When electrons in BaSeO4 (space group Pnma) is calculated with HSE06+SOC, the thermoelectric power at 900 K and a carrier density of 1e+18 cm⁻³ is -554 uV/K, the thermoelectric power at 900 K and a carrier density of 1e+19 cm⁻³ is -357 uV/K and the thermoelectric power at 900 K and a carrier density of 1e+20 cm⁻³ is -173 uV/K.
When AlSb3Zr2 (space group P-4m2) is calculated with optB88-vdW, the formation energy is -0.58 eV/atom.
When the H_i–B_Si complex in hafnium orthosilicate (space group I4_1/amd) is calculated with DFT-r2SCAN, the metastable charge-state transition level (0/−1) referenced to the VBM is 5.89 eV and the metastable charge-state transition level (−1/−2) referenced to the VBM is 3.81 eV.
We ran DFT-r2SCAN on vanadium phosphide (space group Cmcm) and found that its density ρ is 5.383 g/cm³, its mean NN distance is 2.319 Å, its unit cell dimension a is 3.013 Å, its b lattice parameter is 8.289 Å, its c-axis length is 4.048 Å and its mean distance d_avg of the 7 nearest atoms from the V site is 2.460 Å. When VP (hexagonal, P63/mmc) is measured, the density is 4.7 g/cm³.
When hexagonal perovskite Ba5O15Ta4 is calculated with DFT-r2SCAN, the incompressibility is 128 GPa.
When GaSc3Zn2 (space group P-3m1) (-0.8% isotropic strain within the (0001) plane) is calculated with DFT (LDA), the density of states within about 0.2 eV of the Fermi energy is 0.819 states/eV per atom.
When B4Ce2Ir5 (space group Fmmm) is calculated with DFT-r2SCAN, the shortest Ir–B bond length is 2.13 Å and the shortest Ce–B bond length is 3.04 Å.
When BaCa2MgO8Sn2 (space group P-3) is calculated with DFT-PBEsol, the orientationally averaged effective hole mass (harmonic average) is 2.007 m_0 and the largest normal-mode wavenumber at the simulation cell's Brillouin-zone center is 745.6 cm-1.